DFT results

We ran r²SCAN on the (100) surface of Gd3B2N4 (Immm) and found that its surface energy is 1.76 J/m².
When a (001)-oriented orthorhombic Ba$_5$Sb$_4$ surface (Cmce) (terminated by 2 Ba over Sb) is calculated with r2SCAN+rVV10, the surface energy is 0.53 J/m².
When a (100)-oriented orthorhombic Ga$_2$BN$_2$P surface (Imm2) (thickness t = 9.6 Å) is calculated with PBEsol+D3(BJ) (remark: doubtful: it includes the strain energy of another functional's geometry), the surface energy is 1.76 J/m².
When a (021)-oriented orthorhombic Co$_7$Ge surface (Pmm2) is calculated with r²SCAN, the surface energy is 2.01 J/m².
When a (110)-oriented tetragonal ScPdAg surface (I4mm) (thickness t = 9.7 Å) is calculated with HSE06 (remark: doubtful: it includes the strain energy of another functional's geometry), the surface energy is 1.13 J/m².
We ran r2SCAN+rVV10 on a (116)-oriented chalcopyrite BeGeAs$_2$ surface and found that its surface energy is 1.15 J/m².
When the (10-11) surface of CaRh3B2 (P6/mmm) is calculated with r²SCAN, the surface energy is 1.85 J/m².
When the (401) surface of Ru2OBr2Cl4 (C2/m) is calculated with r2SCAN+rVV10, the surface energy is 0.17 J/m².
When the (103) surface of Cu2Se (Pca21) is calculated with r2SCAN+rVV10 (remark: perhaps lowered by a distortion), the surface energy is 0.60 J/m².
We ran r²SCAN on a (103)-oriented tetragonal TaW$_2$GeSi$_5$ surface (I4mm) and found that its surface energy is 2.12 J/m².
When a (11$\bar{2}$1)-oriented trigonal YbMg$_2$Bi$_2$ surface (P$\bar{3}$m1) is calculated with r²SCAN, the surface energy is 0.77 J/m².
When a (012)-oriented orthorhombic BaAu$_2$As$_4$ surface (Fddd) is calculated with r²SCAN, the surface energy is 0.54 J/m².
We ran r²SCAN on a (20$\bar{1}$)-oriented monoclinic K$_4$Ti$_3$S$_{14}$ surface (C2/c) (terminated by half a plane of K$_2$S$_4$ over S, Ti, S, S, S, K, S, Ti, S, K, S, S, S, Ti, S, K$_2$S$_4$ and S) and found that its surface energy is 0.26 J/m².
We ran RPBE on a (21$\bar{1}$)-oriented monoclinic Cu$_6$Sn$_5$ surface and found that its surface energy is 0.63 J/m².
We ran r²SCAN on the (112) surface of Mn5Sn7 (I4mm) and found that its surface energy is 0.72 J/m².
When the (001) surface of TaO2 (P21/c) (5.1 Å film) is calculated with GGA-PBEsol, the surface energy is 1.03 J/m².
We ran r²SCAN on a (0001)-oriented trigonal Mg$_2$NbN$_3$ surface (P$\bar{3}$m1) and found that its surface energy is 1.58 J/m².
When a (11$\bar{2}$0)-oriented rhombohedral Bi$_2$SbTe surface (R$\bar{3}$m) (thickness t = 11.5 Å) is calculated with HSE06 (remark: doubtful: it includes the strain energy of another functional's geometry), the surface energy is 0.20 J/m².
When a (112)-oriented surface of orthorhombic AgY3N (#74) is calculated with r²SCAN, the surface energy is 1.29 J/m².
We ran r²SCAN on the (10-10) surface of Zr5Al3C (P63/mcm) and found that its surface energy is 1.70 J/m².
We ran r²SCAN on the (001) surface of Zr3NiSi3 (C2/m) (no spin) and found that its surface energy is 1.81 J/m².
We ran r²SCAN on a (11$\bar{2}$0)-oriented monoclinic In$_4$AlP$_4$Sb surface (Cm) (thickness t = 4.2 Å) and found that its surface energy is 0.48 J/m².
We ran SevenNet-l3i5+D3(BJ) (machine-learned potential) on a (100)-oriented tetragonal ordered Mg$_{0.5}$Zn$_{0.5}$O surface (P$\bar{4}$m2) (thickness t = 4.9 Å) and found that its surface energy is 1.43 J/m².
When a (10$\bar{1}$0)-oriented hexagonal Mg$_2$RuGa surface (P6$_3$/mmc) (thickness t = 7.5 Å) is calculated with r2SCAN+SOC (remark: doubtful: it includes the strain energy of another functional's geometry), the surface energy is 1.54 J/m².